First-principles data

trigonal Li₂Ni₃Zn₄ (P3̄m1) by GGA-PBEsol => volume of the unit cell (9 atoms) 105.5 Å³
orthorhombic TiGeO₄ (Cmmm) by PET-OMAD-S (machine-learned potential) => volume of the unit cell 118.7 Å³, number of atoms in the cell 12, volume per atom 9.893 Å³
inverse perovskite Ca₃SnO by r2SCAN meta-GGA => volume of the unit cell 111.8 Å³, number of atoms in the cell 5, volume per atom 22.35 Å³
alpha-PbO2-type titania by MACE-MPA-0 (machine-learned potential) => volume of the unit cell 126.9 Å³, number of atoms in the cell 12
trigonal Ca₂FeO₃ (P3̄m1) by r2SCAN meta-GGA => volume of the unit cell 73.52 Å³, number of formula units Z 1, volume per atom 12.25 Å³
beta-molybdenum digermanide (I4/mmm) by r2SCAN meta-GGA => volume of the unit cell 90.29 Å³, number of formula units Z 2
Na5TlCo2Hf2V6O24 (C2/c) by r2SCAN meta-GGA => volume of the unit cell 2032 Å³, number of formula units Z 4
tetragonal Co₈Pd (I4/mmm) by r2SCAN meta-GGA => volume of the unit cell (18 atoms) 204.7 Å³, volume per atom 11.37 Å³
rhombohedral Fe₂Co₃NiAlSi (R3m) by r2SCAN meta-GGA => volume of the unit cell (hexagonal axes, 24 atoms) 271.9 Å³, volume per atom 11.33 Å³
monoclinic GeSi₇C₂ (Cm) by GGA-PBEsol => volume of the unit cell 320.6 Å³, number of formula units Z 2
Zn2SeTe (R-3m) by GGA-PBEsol => volume of the unit cell (hexagonal axes) 245.4 Å³, number of atoms in the cell 12
monoclinic Be₂MnO₄ (C2/m) by r2SCAN+U => volume of the unit cell (14 atoms) 116.6 Å³
tetragonal Fe₂Ni (I4/mmm) by GGA-PBEsol => volume of the unit cell (Z = 2) 65.10 Å³
cubic Pd₃In (Pm3̄m) by PET-MAD-S 1.6 (machine-learned potential) => volume of the unit cell 63.98 Å³, number of formula units Z 1
RePt2 (Cmcm) by optB86b-vdW => volume of the unit cell 180.3 Å³, number of formula units Z 4, volume per atom 15.03 Å³
hexagonal LiO (lithium peroxide) (P6̄m2) by WC => volume of the unit cell (4 atoms) 33.05 Å³, volume per atom 8.262 Å³
monoclinic NaCrO₂ (sodium chromite) (C2/m) by SevenNet-0 (machine-learned potential) => volume of the unit cell (Z = 2) 86.23 Å³, volume per atom 10.78 Å³
MnPt4Zn3 (Pmmm) by HSE06 hybrid DFT => volume of the unit cell (8 atoms) 116.2 Å³
monoclinic Ta₂Ni₂SiP (P2₁/m) by GGA-PBE => volume of the unit cell 159.1 Å³, number of formula units Z 2
hexagonal CdTe (cadmium telluride) (P6₄22) by Stillinger-Weber (force field) => volume of the unit cell 195.0 Å³, number of formula units Z 3, volume per atom 32.50 Å³
monoclinic Pb₂SnBr₆ (C2/m) by r2SCAN+rVV10 => volume of the unit cell (18 atoms) 623.9 Å³
tetragonal Mo₃Ge (P4/mmm) by HSE06 hybrid DFT => volume of the unit cell 60.12 Å³, number of formula units Z 1, volume per atom 15.03 Å³
hexagonal ZrNbRh₆ (P6₃/mmc) by r2SCAN meta-GGA => volume of the unit cell 236.8 Å³, number of atoms in the cell 16, volume per atom 14.80 Å³
C7H7NO5 (P21/c) by r2SCAN+rVV10 => volume of the unit cell 728.0 Å³, number of atoms in the cell 80